Computed values

crystal  symmetry  case  functional  longest Nb bond length in the first coordination shell [Å]  strain perpendicular to the (100) plane [%]
SnNb3C  Cmcm  under biaxial strain of +2% in the (100) plane  r2SCAN  2.226  -2.539